First-principles data

IrRhSb2Ti2 (space group P-4m2, tetragonal) by PET-OMAD-S (machine-learned potential) → mean atomic volume 18.8 Å³/atom
NSn2Th (space group P4/nmm, tetragonal) by r²SCAN → mean atomic volume 23.8 Å³/atom
Cs2O8IBr (space group I-4m2) by PBEsol → mean atomic volume 21.1 Å³/atom
O6RuSrTe (space group P312, trigonal) by N12 → mean atomic volume 14.0 Å³/atom
Ca2TeF2 (space group Fmmm) by r2SCAN+D3(BJ) → mean atomic volume 19.2 Å³/atom
ZrBe2 (space group I41/amd) by r²SCAN → mean atomic volume 13.7 Å³/atom
Cl8NiTl2 (space group C2/m, monoclinic) by r2SCAN+U+rVV10 → mean atomic volume 25.5 Å³/atom
Al6SnZr (space group Amm2, orthorhombic) by r2SCAN+rVV10 → mean atomic volume 17.9 Å³/atom